Calculated properties

We ran r2SCAN+rVV10 on Ba1 Cs2 F4 [I4/mmm] and found that its conventional cell volume (14 atoms) is 371.8 Å³. When VZn13 [C2/m] is calculated with DFT-r2SCAN, the conventional cell volume is 413.0 Å³ and the number of formula units Z is 2. We ran DFT-PBE on NaCl-type tin(II) selenide and found that its conventional cell volume is 226.1 Å³ and its number of formula units Z is 4. When Cu4 Nb5 Si4 [I4/m] is calculated with DFT-r2SCAN, the conventional cell volume (26 atoms) is 372.1 Å³. We ran DFT-r2SCAN on Fe1 Ga1 Rh6 [C2/m] and found that its conventional cell volume is 217.8 Å³ and its number of formula units Z is 2. We ran WC on K2LaRuO6 [Fm-3m] and found that its conventional cell volume is 607.0 Å³ and its number of atoms in the cell is 40. When S1 Sc2 Te1 [R3m] is calculated with DFT-r2SCAN, the conventional cell volume (hexagonal axes) is 253.4 Å³ and the number of formula units Z is 3. When Pt1 U1 Zn1 [Pnma] is calculated with DFT-r2SCAN, the conventional cell volume (12 atoms) is 235.4 Å³. When Ir1 Pt1 Si2 Zr2 [Pmn2₁] is calculated with DFT-PBEsol, the conventional cell volume is 190.8 Å³ and the number of formula units Z is 2. We ran GFN1-xTB (tight binding) on ordered GaAs₀.₇₅P₀.₂₅ [P-43m] and found that its conventional cell volume is 189.1 Å³ and its number of atoms in the cell is 8. We ran SevenNet-l3i5 (machine-learned potential) on Hf1 Mo2 N5 Nb2 [I4mm] and found that its conventional cell volume (20 atoms) is 218.9 Å³. When MnNi12Sn3 [P4/mmm] is calculated with DFT-r2SCAN, the conventional cell volume is 195.7 Å³ and the number of atoms in the cell is 16.